First-principles data

Q: What does mBEEF give for Ba$_4$HfSnO$_8$ (Cmmm) (remark: doubtful: it includes the strain energy of another functional's geometry)?
A: The energy of mixing ΔE$_{mix}$ (reference states: Ba$_2$SnO$_4$ and Ba$_2$HfO$_4$, both in space group I4/mmm) is -4.403 meV/atom.